| Formula | Space group | lab value | Theory | Result |
|---|---|---|---|---|
| HfPd6Pt | P4/mmm | - | r2SCAN | modulus of rigidity (G) 65.7 GPa; Young's modulus (Y) 177 GPa; Poisson's coefficient ν 0.35; D_calc 13.6 g/cc; incompressibility K 197 GPa; universal elastic anisotropy index 1.2 |
| Ba₄Sb₂O₉ | #176 | - | r2SCAN | modulus of rigidity (G) 34.5 GPa; Young's modulus (Y) 90.6 GPa; Poisson's coefficient ν 0.31; D_calc 5.86 g/cc; incompressibility K 79.0 GPa; universal elastic anisotropy index 0.14 |
| Zr₂CuLaN₄ | #63 | - | r2SCAN | modulus of rigidity (G) 116 GPa; Young's modulus (Y) 290 GPa; Poisson's coefficient ν 0.26; D_calc 7.09 g/cc; incompressibility K 197 GPa; universal elastic anisotropy index 0.20 |
| Sn₂Cu₂YCa | #156 | - | r2SCAN | modulus of rigidity (G) 42 GPa; Young's modulus (Y) 102 GPa |
| Ag₂CuPt₃ | #164 | - | r2SCAN | modulus of rigidity (G) 63.8 GPa; Young's modulus (Y) 172 GPa; Poisson's coefficient ν 0.35; D_calc 15.7 g/cc; incompressibility K 190 GPa; universal elastic anisotropy index 1.3 |
| AlBiO₃ | #160 | AlBiO3 (perovskite, R3c): density = 8.201 g/cm³ (from unit-cell volume) | r2SCAN | modulus of rigidity (G) 66.1 GPa; Young's modulus (Y) 170 GPa; Poisson's coefficient ν 0.28; D_calc 8.40 g/cc; incompressibility K 130 GPa; universal elastic anisotropy index 4.6 |
| RhMg₂Ca | #62 | - | r2SCAN | modulus of rigidity (G) 25 GPa; Young's modulus (Y) 65 GPa |
| ZrSc₂N₃ | #12 | - | r2SCAN | modulus of rigidity (G) 175 GPa; Young's modulus (Y) 418 GPa |
| Cu₂Zr | #191 | - | r2SCAN | modulus of rigidity (G) 53.8 GPa; Young's modulus (Y) 142 GPa; Poisson's coefficient ν 0.32; D_calc 7.99 g/cc; incompressibility K 128 GPa; universal elastic anisotropy index 0.16 |
| Ag2Pt3TiSe6 | P-3m1 | - | r2SCAN+rVV10 | modulus of rigidity (G) 24 GPa; Young's modulus (Y) 64 GPa |
| Ge₃Se₄ | #19 | - | r2SCAN+rVV10 | modulus of rigidity (G) 14 GPa; Young's modulus (Y) 33 GPa |
| InPt₄Ce | #216 | - | r2SCAN | modulus of rigidity (G) 67.3 GPa; Young's modulus (Y) 179 GPa; Poisson's coefficient ν 0.33; D_calc 15.5 g/cc; incompressibility K 178 GPa; universal elastic anisotropy index 0.28 |